Q: What does r2SCAN give for ordered Sc₀.₇₅Al₀.₂₅N (Cmmm, no. 65)?
A: The ρ_calc is 4.220 g/cc and the mean NN distance is 2.178 angstrom.

Q: What does HSE06 give for LuCu3S3 (R-3)?
A: The theoretical band gap is 2.49 eV.
Measurements on LuCu3S3 (trigonal, P-3) find a band gap of 1.5 eV (thermal gap from conductivity).

Q: What does r²SCAN+rVV10+SOC give for the (0 0 1) surface of TaMoB (tantalum molybdenum boride) (Cmcm, no. 63) (thickness t = 6.3 Å)?
A: The surface energy per unit area is 3.92 J/m2.

Q: What does r2SCAN give for CaYIn (P3m1)?
A: The L* (CIELAB colour) is 74, the CIELAB a* is 1, the yellowness (b*) is 5 and the colour coordinate C* (CIELAB) is 5.